Computed values

| crystal | space group | theory | result |
|---|---|---|---|
| rock-salt AlP | Fm-3m | DFT-PBEsol | unit cell volume 127.9 Å³; number of atoms in the cell 8 |
| Hf2S6SeTeZr2 | Cm, No. 8 | r2SCAN+D3(BJ) | unit cell volume 578.7 Å³; number of atoms in the cell 24 |
| cubic perovskite FeO3Sr | Pm-3m, No. 221 | DFT (LDA) | unit cell volume (5 atoms) 52.59 Å³ |
| antiperovskite AlLa3N | - | r2SCAN+rVV10 | unit cell volume 131.1 Å³; number of atoms in the cell 5 |
| Ag5FLi2 | R-3m, No. 166 | r2SCAN+rVV10 | unit cell volume (hexagonal axes) 694.6 Å³; number of atoms in the cell 48; volume per atom 14.47 Å³ |
| MgO3Ti | Cmcm, No. 63 | DFT-PBEsol | unit cell volume 191.8 Å³; number of formula units Z 4 |
| In5P2AsSb2 | R3m | DFT-r2SCAN | unit cell volume (hexagonal axes) 898.3 Å³; number of atoms in the cell 30 |
| FeMn3Ni3Pd | P4mm, No. 99 | DFT-PBEsol | unit cell volume (Z = 1) 97.54 Å³ |
| In2NZr4 | I4_1/amd, No. 141 | DFT-r2SCAN | unit cell volume 547.4 Å³; number of atoms in the cell 28 |
| MgScZr | I4mm, No. 107 | PET-MAD-S 1.6 (machine-learned potential) | unit cell volume (Z = 2) 141.1 Å³ |
| Bi2CdCsMn | P4_2/mmc, No. 131 | DFT-r2SCAN | unit cell volume (10 atoms) 350.2 Å³ |
| AuV2 | C2/m, No. 12 | WC | unit cell volume 173.6 Å³; number of atoms in the cell 12 |